DFT results

| Crystal | Symmetry | Theory | Specific heat (300 K) [J/g·K] |
|---|---|---|---|
| tetragonal CuAl₂AsSe₂ | I-4m2, No. 119 | r2SCAN | 0.390 |